Calculated properties

Compound  Symmetry  Theory  Result
fcc calcium metal  #225  MACE-MPA-0 (machine-learned potential)  cell volume (4 atoms) 170.5 Å³
rhombohedral tantalum molybdenum vanadium carbide Ta3MoVC5  #160  PET-OMat-S (machine-learned potential)  cell volume (hexagonal axes) 319.7 Å³; number of atoms in the cell 30
Na3Ba3AsSb2  P-62m  DFT-HSE06  cell volume (9 atoms) 304.8 Å³
Ti2In2N  P-3m1  DFT-r2SCAN  cell volume (5 atoms) 81.75 Å³; volume per atom 16.35 Å³
tetragonal carbon ditelluride  #136  rVV10  cell volume (6 atoms) 210.3 Å³
MoOsB4  Pmmn  DFT-r2SCAN  cell volume 110.0 Å³; number of formula units Z 2
hexagonal Pd2Ge  #189  DFT (LDA)  cell volume 129.8 Å³; number of atoms in the cell 9
cubic IrSn intermetallic  #221  DFT-PBEsol  cell volume 34.33 Å³; number of formula units Z 1
cubic Ag7AsSe2S4  #198  DFT-r2SCAN  cell volume (56 atoms) 1207 Å³
hafnium nickel stannide half-Heusler  -  DFT-PBE  cell volume 228.9 Å³; number of formula units Z 4
rhombohedral scandium(III) oxide  #160  r2SCAN+rVV10  cell volume (hexagonal axes) 182.4 Å³; number of atoms in the cell 15; volume per atom 12.16 Å³
rhombohedral FeGe2As  #160  DFT-r2SCAN  cell volume (hexagonal axes, Z = 3) 268.4 Å³
orthorhombic thallium oxalate  #55  r2SCAN+rVV10  cell volume 244.0 Å³; number of atoms in the cell 16
Rb3PuBr6  P21/c  r2SCAN+rVV10  cell volume (20 atoms) 773.6 Å³
Cs2PtP2  Cmcm  DFT (LDA)  cell volume 587.7 Å³; number of atoms in the cell 20; volume per atom 29.39 Å³
monoclinic CuNCO  #8  r2SCAN+rVV10  cell volume 399.5 Å³; number of formula units Z 8; volume per atom 12.48 Å³
tetragonal ordered Mg0.5Zn0.5Se  #115  DFT-r2SCAN  cell volume 97.69 Å³; number of atoms in the cell 4
hexagonal Sc3Ni2CuZn3 intermetallic  #189  DFT-r2SCAN  cell volume 139.6 Å³; number of formula units Z 1; volume per atom 15.51 Å³
cubic magnesium silver palladium antimonide Mg4Ag3PdSb4  #215  PET-OMAD-S (machine-learned potential)  cell volume 264.0 Å³; number of atoms in the cell 12; volume per atom 22.00 Å³
monoclinic In3Ga3Sb2As4  #8  DFT-HSE06  cell volume 661.0 Å³; number of formula units Z 2
monoclinic FePd6Pt3 intermetallic  #11  DFT-r2SCAN  cell volume (20 atoms) 296.2 Å³
BaRu2BP  I4mm  vdW-DF  cell volume (10 atoms) 196.9 Å³
hexagonal xenon  #194  SCAN+rVV10  cell volume (2 atoms) 115.4 Å³
trigonal PtGe2Te2I2Br2  #164  rev-vdW-DF2  cell volume 274.4 Å³; number of atoms in the cell 9
FeInCrS4  Imma  DFT-r2SCAN  cell volume 547.4 Å³; number of atoms in the cell 28
triclinic calcium zirconium tin oxide Ca16Zr15SnO48  #2  r2SCAN0  cell volume 1016 Å³; number of formula units Z 1
tetragonal cobalt bismuth oxide CoBi2O4  #135  PBE+U  cell volume (28 atoms) 470.7 Å³; volume per atom 16.81 Å³
trigonal Tl2Sc6Sb3Se6  #162  DFT-r2SCAN  cell volume (Z = 1) 463.4 Å³
orthorhombic barium zinc antimonide Ba2ZnSb2  #72  HSEsol  cell volume 697.4 Å³; number of atoms in the cell 20
Na3Cd2Cl7  Cmc21  DFT-r2SCAN  cell volume 1151 Å³; number of atoms in the cell 48
orthorhombic K2AuBi intermetallic  #63  PET-OMAD-S (machine-learned potential)  cell volume 547.1 Å³; number of formula units Z 4; volume per atom 34.19 Å³
wurtzite AlSb  P63mc  PBE+D3  cell volume (Z = 2) 119.1 Å³